According to PBE, a 2D sheet of Bi3SSbSeTe4 (remark: doubtful) has an electron affinity of 4.5 eV.
At the LDA level, neutral antisite S on the Se sublattice (SSe) in a sheet of ordered GeS0.5Se0.5 (supercell of 36 atoms) shows an electron affinity of 3.5 eV.
At the PBE+D3(BJ) level, a 2D sheet of rhombohedral ordered GaTe0.5Se0.5 (#160) (1-layer) (remark: doubtful) shows a surface electron affinity of 3.8 eV.
At the vdW-DF-cx level, monoclinic HfO4V(001) (#4) (9.9-Å-thick slab) shows a surface electron affinity of 2.6 eV.
At the LDA level, rhombohedral zinc silicon nitride(11-20) (#166) (7.1-Å-thick slab) shows a surface electron affinity of 4.4 eV.
According to HSE06, a 2D sheet of hafnium disulfide has an electron affinity of 4.9 eV.
At the revPBE level, wurtzite gallium antimonide(11-20) (#186) (4.4-Å-thick slab) shows a surface electron affinity of 3.6 eV. Experiment gives GaSb (F-43m) a surface electron affinity of 4.06 eV (approximate value).
According to revPBE, a 2D sheet of Cl2I2MnPb (both in-plane lattice constants changed by +4.8%) has an electron affinity of 3.8 eV.
At the PBEsol level, orthorhombic ordered K0.5Li0.5AuS(010) (#38) (14.7-Å-thick slab) (remark: doubtful: the cells may differ in a second way, such as a distortion that only some of them made, so their differences needn't come from the stated change) shows a surface electron affinity of 3.1 eV.
At the r²SCAN+rVV10 level, a 2D sheet of ordered InSe0.5S0.5 (180°-twisted bilayer, Se-on-S stacking) (remark: doubtful) shows an electron affinity of 4.7 eV.
According to HSE06@PBE, a 2D sheet of monoclinic BiSbTe3 (#11) (2-layer slab) has a surface electron affinity of 4.2 eV.
According to PBE, a sheet of Pb2Sn2I3Br5 (remark: doubtful: the cells may differ in a second way, such as a distortion that only some of them made, so their differences needn't come from the stated change) has an electron affinity of 4.2 eV.